DFT results

L11 PdPt (space group No. 166) by PBEsol+DMFT => largest lasting moment of a d shell in the paramagnet 0.096 μB, largest instantaneous moment of a d shell 0.742 μB, mass enhancement of the quasiparticles 1.085
ScCu4In (space group F-43m), (100) surface, ending in 2 Cu over In by DFT (r2SCAN) => work function 4.19 eV
SrS3 (space group No. 113), As(S), direct coordinates 0 0.5 0.19, Wyckoff symbol 2c by r²SCAN with HSE06 band edges (remark: further charges may be stable) => transition level above valence band (0/-1) 1.32 eV, transition level below conduction band (0/-1) 1.26 eV
MnAuO3 (space group No. 11) by r²SCAN+U => rms displacement at 298 K (Mn, a) 0.079 Å, rms displacement at 298 K (Mn, b) 0.063 Å, rms displacement at 298 K (Mn, c) 0.074 Å, rms displacement at 298 K (Au, a) 0.073 Å, rms displacement at 298 K (Au, b) 0.059 Å, rms displacement at 298 K (Au, c) 0.071 Å
FeCo15Ni4 (space group No. 123), P = 2.5 GPa by DFT (r2SCAN) => change in volume -1.417 %
BaIrZn2Sn (space group P4/mmm) by DFT (r2SCAN) => colour CIELAB (L*) 70, colour CIELAB (a*) 3, colour CIELAB (b*) -3, colour CIELAB (C*) 4
CsKAs2P (space group No. 69) by hybrid DFT (HSE06) => calculated band gap 0.94 eV
La4Sn2O (space group I4/mmm) by DFT (r2SCAN) => site moments (Sn) -0.05 μB
Sc2TiRh3 (space group No. 65) by DFT (r2SCAN) => elastic constant (C44) 57.7 GPa, elastic constant (C55) 57.8 GPa, elastic constant (C66) 2.0 GPa
Sn3Se7 (space group C2/m) by r²SCAN+rVV10 => density 5.52 g/cm³, energy above competing phases 25 meV/atom, cohesive energy 3.31 eV/atom
TlMnInI4 (space group No. 11) by r²SCAN+U+rVV10 => energy above hull 45 meV/atom, density 5.30 g/cm³, formation energy with spin-orbit coupling -0.641 eV/atom
Si0.39S0.36Ge0.25 glass by DFT (r2SCAN) (remark: a learned potential made the glass) => static dielectric constant 11.956
SrY2Se4 (space group No. 10) by DFT (r2SCAN) => volume 30.4 Å³ per atom
Lu2BiSbO6 (space group No. 146) by DFT (r2SCAN) => lowest optical phonon at the zone centre (negative if imaginary) 41.40 cm⁻¹, mean electronic relative permittivity 4.024, long-wavelength refractive index (mean over directions) 2.006, birefringence (extraordinary less ordinary index) -0.053
Nb4WMo5 (space group No. 123), (110)-oriented surface, 6.8 Å thick layer by DFT (r2SCAN) => density of states within about 0.2 eV of the Fermi level 1.114 states/eV per atom
cadmium/zinc oxide (10-10) contact by DFT (r2SCAN) => interface energy 0.71 J/m²